According to r2SCAN+rVV10, a random solid solution of BaxSr1−xS3 (x = 0.5) (P-421m, #113) has an average Ba–S nearest-neighbor distance of 3.33 Å and an average Sr–S nearest-neighbor distance of 3.28 Å. At the DFT-r2SCAN level, a random solid solution of NbxTa1−xAl3 (x = 0.25) (I4/mmm, #139) shows an average Nb–Al nearest-neighbor distance of 2.82 Å and an average Ta–Al nearest-neighbor distance of 2.81 Å. According to r2SCAN+rVV10, a random solid solution of GaTe1−xSex (x = 0.114) (P63/mmc, #194) has an average Ga–Te nearest-neighbor distance of 2.66 Å and an average Ga–Se nearest-neighbor distance of 2.49 Å. According to DFT-r2SCAN, a random alloy of CuGaS0.75Se1.25 (I-42d) has an average Cu–S nearest-neighbor distance of 2.29 Å, an average Cu–Se nearest-neighbor distance of 2.42 Å, an average Ga–S nearest-neighbor distance of 2.32 Å and an average Ga–Se nearest-neighbor distance of 2.42 Å. At the DFT-r2SCAN level, a random solid solution of ScNbxTa1−xO4 (x = 0.1) (P2/c, #13) shows an average Nb–O nearest-neighbor distance of 2.01 Å and an average Ta–O nearest-neighbor distance of 2.00 Å. According to DFT-r2SCAN, a random solid solution of AlxMo1−xN (x = 0.75) (P63mc, #186) has an average Al–N nearest-neighbor distance of 1.90 Å and an average Mo–N nearest-neighbor distance of 2.09 Å. According to DFT-r2SCAN, a random solid solution of PdTe1−xBix (x = 0.25) (P63/mmc, #194) has an average Pd–Te nearest-neighbor distance of 2.81 Å and an average Pd–Bi nearest-neighbor distance of 2.86 Å.